Computed values

GaRhF6 (space group C2/m, no. 12) by r2SCAN+rVV10 → formation energy relative to the convex hull 87 meV atom⁻¹, cohesive energy of the solid 4.07 eV per atom, theoretical density 5.04 g/cm^3